| compound | symmetry | system | theory | adsorption energy of intact NH₃ (r²SCAN) [eV] |
|---|---|---|---|---|
| CaGe₂Ni₂Y(0001) slab | P3̄m1 | - | DFT-r2SCAN | -0.72 |
| YPb2 | P6/mmm | (10-10) surface | DFT-r2SCAN | -0.19 |
| AsOPr(011) slab | Imm2 | - | DFT-r2SCAN | -0.72 |
| Sc₈Te(110) slab | I4/mmm | - | DFT-r2SCAN | -0.98 |